Computed values

At the r2SCAN level, scandium aluminate perovskite shows a −ΔE_rxn with solid Ni of 0.00 eV per Ni atom and a first-step nickel uptake by weight of starting material of 0.0 %.